Calculated properties

compound	symmetry	method	calculated band gap [eV]
Cu3MgFe2O8	C2/m	r2SCANh	0.33